First-principles data

r2SCAN+rVV10 gives P63/mmc C(0001) on Fm-3m RbBr(100) (remark: this method failed a lab check: work of separation) a work of separation of 0.24 J/m². GGA-PBEsol gives Au<sub>7</sub>In<sub>2</sub>Ga<sub>2</sub> [No. 12] an elastic Debye temperature of 150.1 K. r2SCAN+U predicts that LiNi<sub>2</sub>P<sub>3</sub>O<sub>10</sub> [No. 11] has a rms displacement at 298 K (Li, a) of 0.173 Å, a rms displacement at 298 K (Li, b) of 0.174 Å, a rms displacement at 298 K (Li, c) of 0.113 Å, a rms displacement at 298 K (Ni, a) of 0.075 Å, a rms displacement at 298 K (Ni, b) of 0.069 Å and a rms displacement at 298 K (Ni, c) of 0.071 Å. r²SCAN predicts that MgGa<sub>2</sub>Al [No. 123] has a resistivity times mean free path along worst axis of 7.23 ×10⁻¹⁶ Ω m². EAM (force field) gives a (101)-oriented surface of Ag<sub>7</sub>Cu<sub>3</sub> [No. 123] (8.4 Å thick film) a surface energy of 1.1 J/m2. SevenNet-0 (machine-learned potential) gives LaAgO [No. 129] a lowest optical phonon at the zone centre (negative if imaginary) of 32.87 cm⁻¹. vdW-DF-cx gives NbMoN [No. 129] (remark: doubtful: it includes the strain energy of another functional's geometry) a formation energy of -1.1 eV/atom. r²SCAN gives Zr<sub>2</sub>Au<sub>3</sub> [No. 139] a states at the Fermi level per eV per atom of its element (Zr 4d) of 1.15 and a states at the Fermi level per eV per atom of its element (Au 5d) of 0.12. r2SCAN+rVV10 with HSE06 band edges gives S on Cl's site in TaI2Cl2 [Immm] (in equilibrium with the phases into which the crystal would decompose) a formation energy with Fermi level at valence band top (charge +1) of 1.11 eV, a formation energy with Fermi level at valence band top (charge 0) of 1.64 eV and a formation energy with Fermi level at valence band top (charge -1) of 2.80 eV. MS-PBEl predicts that InGa2Al2P5 [Imm2] (on the lattice of InGa2Al2As5) has a theoretical smallest direct gap of 1.535 eV. HSE06 gives Cs3RbTlBr5 [P1] a transverse speed of sound in a polycrystal of 1.182 km/s and an elastic Debye temperature of 109.4 K. r²SCAN gives CaGa<sub>2</sub>Se<sub>2</sub>S<sub>2</sub> [No. 66] (T = 300 K) a median speed (heat carriers along the best direction) of 1.9 km/s and a median lifetime (heat carriers along the best direction) of 2.6 ps. r2SCAN+U predicts that LiUO<sub>3</sub> [No. 161] has a largest spin moment within a sphere of 0.93 μB, a mean spin splitting in the top 1 eV of filled states of 0.000 eV, a mean spin splitting in the bottom 1 eV of empty states of 0.019 eV and a best other order less best altermagnet of 2.6 meV per magnetic atom. r2SCAN with spin–orbit coupling gives monoclinic Cu<sub>2</sub>SiS<sub>3</sub> [No. 9] a undoped Seebeck coefficient with scattering by density of states (900 K) of -839 μV/K. HISS gives Pb<sub>6</sub>SSe<sub>5</sub> [No. 12] a theoretical smallest direct gap of 0.900 eV, a shear modulus (Hill average) of 32.16 GPa, a Young's modulus (Hill average) of 80.76 GPa, a Poisson's ratio (Hill average) of 0.256, a longitudinal speed of sound in a polycrystal of 3.484 km/s and a transverse speed of sound in a polycrystal of 1.996 km/s. r²SCAN gives TiNbAl2 [I-4m2] a volume of 16 Å³/atom. r2SCAN+D4 gives MgCd3S3Se [P3m1] (at 1 GPa) a lowest optical phonon at the zone centre (negative if imaginary) of 30.72 cm⁻¹, a mean electronic relative permittivity of 5.135 and a long-wavelength refractive index (mean over directions) of 2.266. r2SCAN+rVV10 with HSE06 band edges gives I-42d ZnSnP2(110) on P-4m2 Ga2AsP(112) [zincblende (110)], fit 3 (remark: not checked against measurements) a valence offset (film less substrate) of -0.18 eV and a conduction offset (film less substrate) of -0.22 eV. r2SCAN+rVV10 predicts that the (100) surface of C9H9ClCuN5 [P-1] (ending in H (out of CNH) over C (out of CH), 2 H (out of C2H3), C2H (out of C2H3), H (out of CH), C, CN (out of CNH) and N) has a surface energy of 0.2 J/m2. r2SCAN+rVV10 gives In2Se3 [Cc] (at 600 K) a lattice thermal conductivity within one 100 nm grain (a) of 0.89 W/(m K), a lattice thermal conductivity within one 100 nm grain (b) of 0.67 W/(m K) and a lattice thermal conductivity within one 100 nm grain (c) of 0.95 W/(m K). rev-vdW-DF2 gives Rb<sub>2</sub>Rh<sub>3</sub>Te<sub>6</sub> [No. 12] a volume of 31 Å³/atom. r²SCAN gives Ca<sub>3</sub>PdAl<sub>3</sub> [No. 12] a permittivity at 633 nm (ε1) of -9.9 and a permittivity at 633 nm (ε2) of 12. r2SCAN+rVV10 predicts that Rb<sub>3</sub>Ce<sub>2</sub>AcSe<sub>6</sub> [No. 12] has a formation energy of -2.0 eV/atom. HSE06 gives Er<sub>2</sub>CuGe<sub>4</sub>O<sub>12</sub> [No. 2] (remark: 4f levels left out) a theoretical band gap of 4.3 eV.